Simulation summary

Sc2Ge2S5 (No. 164) by DFT (LDA) -> volume of the unit cell (9 atoms) 174.6 Å³, volume per atom 19.40 Å³
Ba3In4 (Immm) by DFT (r2SCAN) -> unit cell volume 550.3 Å³, number of atoms in the cell 14, volume per atom 39.31 Å³
TiMo3N4 (No. 10) by PET-MAD-S 1.6 (machine-learned potential) -> cell volume (8 atoms) 79.64 Å³, volume per atom 9.955 Å³
Mn2Co2Ni2InGa (No. 115) by DFT (r2SCAN) -> volume of the unit cell (8 atoms) 101.5 Å³
YbCuIn2 (No. 63) by DFT (r2SCAN) -> volume of the conventional unit cell (Z = 4) 344.7 Å³
Rh (Fm-3m) by DFT (PBEsol) -> unit-cell volume 54.12 Å³, number of atoms in the cell 4
Sc7Ge2Te2 (No. 44) by DFT (PBEsol) -> volume of the unit cell 475.9 Å³, number of formula units Z 2
Cs2Li2Ni3Mn2O6(AsO4)2 (No. 2) by r2SCAN+U+rVV10 -> conventional cell volume 330.2 Å³, number of formula units Z 1
RbPt2Se3 (R-3m) by r2SCAN+rVV10 -> unit-cell volume (hexagonal axes) 944.3 Å³, number of formula units Z 6
Ba3ZrTi2O9 (No. 123) by DFT (PBE) -> volume of the conventional unit cell 209.3 Å³, number of formula units Z 1
YZrAu2 (No. 38) by DFT (r2SCAN) -> volume of the unit cell 175.7 Å³, number of formula units Z 2, volume per atom 21.96 Å³
HfTiN2 (No. 123) by DFT (LDA) -> unit cell volume 40.98 Å³, number of formula units Z 1
TaNb2N4 (No. 139) by DFT (PBEsol) -> unit cell volume 154.8 Å³, number of formula units Z 2
MoMn2AlB4 (Pmmm) by DFT (r2SCAN) -> conventional cell volume 74.16 Å³, number of formula units Z 1, volume per atom 9.270 Å³
Ag3Sb (No. 164) by DFT (LDA) -> volume of the conventional unit cell 75.23 Å³, number of formula units Z 1
KCrO2 (No. 12) by DFT (PBEsol) -> unit cell volume 93.75 Å³, number of atoms in the cell 8
HfZr3Nb4N8 (P-6m2) by DFT (r2SCAN) -> cell volume V 180.0 Å³, number of formula units Z 1, volume per atom 11.25 Å³
Ta4RhSn (No. 97) by DFT (LDA) -> unit cell volume (Z = 2) 210.2 Å³
GaAl2AsSb2 (No. 156) by AM05 -> volume of the unit cell (6 atoms) 162.4 Å³, volume per atom 27.06 Å³
K2ZnO2 (No. 36) by DFT (r2SCAN) -> unit cell volume (Z = 4) 502.0 Å³
Ni2AuIn (No. 123) by DFT (r2SCAN) -> conventional cell volume 57.44 Å³, number of atoms in the cell 4, volume per atom 14.36 Å³
Mn5Ni (No. 189) by DFT (r2SCAN) -> unit-cell volume 62.15 Å³, number of formula units Z 1, volume per atom 10.36 Å³
CeZnPb (P63/mmc) by DFT (PBEsol) -> volume of the conventional unit cell (Z = 2) 143.2 Å³
Ca3HfSn2N6 (No. 12) by DFT (r2SCAN) -> unit cell volume (24 atoms) 315.2 Å³
Sr5PdCd4 (P4/m) by DFT (PBEsol) -> unit-cell volume (10 atoms) 298.3 Å³, volume per atom 29.83 Å³
Li2SrTe2 (No. 164) by r2SCAN+rVV10 -> unit-cell volume (Z = 1) 142.6 Å³
Ag2NiMnO4 (No. 13) by r2SCAN+U -> unit cell volume (Z = 2) 188.5 Å³
SrS3 (No. 7) by DFT (PBEsol) -> unit cell volume 191.5 Å³, number of atoms in the cell 8, volume per atom 23.94 Å³
MgAl2O4 spinel by DFT (PBEsol) -> unit cell volume 532.6 Å³, number of atoms in the cell 56
Ta4N3 (No. 139) by optB88-vdW -> cell volume (14 atoms) 167.4 Å³
CsLaSi4 (No. 47) by DFT (PBE) -> cell volume V 172.9 Å³, number of atoms in the cell 6, volume per atom 28.81 Å³
BaSr4Ti5O15 (No. 123) by hybrid DFT (HSE06) -> volume of the unit cell 299.2 Å³, number of formula units Z 1